Calculated properties

| formula | symmetry | theory | result |
|---|---|---|---|
| TiKCs<sub>2</sub>F<sub>6</sub> | #71 | DFT-HSE06 | calculated band-gap energy 3.3 eV |
| Pt<sub>12</sub>CaB<sub>6</sub> | #166 | DFT-r2SCAN | DOS at E<sub>F</sub> 0.30 per eV per atom |